{"compound": "rhombohedral Zr3Co8Pt", "space_group": "R3m, No. 160", "method": "r2SCAN", "bulk modulus B [GPa]": 176}